Simulation summary

monoclinic CuNa2Cl4 (space group #12)
functional: r2SCAN+U
average copper spin moment with its induced spin polarisation included: 1 Bohr magnetons

hexagonal CoK3O3 (space group #176)
functional: r2SCAN+U
average cobalt spin moment with its induced spin polarisation included: 4 Bohr magnetons

monoclinic NiLiBr4 (space group #14)
functional: r2SCAN
average nickel spin moment with its induced spin polarisation included: 1.03 Bohr magnetons

monoclinic Cu2KCs2Cl6 (space group #12)
functional: r2SCAN
average copper spin moment with its induced spin polarisation included: 0.50 Bohr magnetons

cubic CoCl2 (space group #217)
functional: r2SCAN+U+rVV10
average cobalt spin moment with its induced spin polarisation included: 3 Bohr magnetons

orthorhombic FePrSi2 (space group #63)
functional: r2SCAN
remark: With all its spins parallel, the crystal lies 9.0 meV per spin above this order in r2SCAN, which is far less than in the model. So its spins don't follow the model, and none of these values can be relied on
average iron spin moment with its induced spin polarisation included: 2.09 Bohr magnetons

Tl2PdF8 (space group C2/m)
functional: r2SCAN
average palladium spin moment with its induced spin polarisation included: 2 Bohr magnetons

Ca2MnTaO6 (space group P21/m)
functional: r2SCAN+U
average manganese spin moment with its induced spin polarisation included: 4 Bohr magnetons